Computed values

compound, symmetry, functional, formation energy relative to the convex hull [meV/atom], cohesive energy [eV atom⁻¹], DOS at the Fermi level [per eV per atom], bare electronic specific heat coefficient γ [mJ/(mol K²)], calculated density [g/cm3], formation energy with SOC [eV atom⁻¹]
Ba3Sn9Bi2, #71, r2SCAN meta-GGA, 128, 3.20, 0.44, 14.6, 6.86, -0.344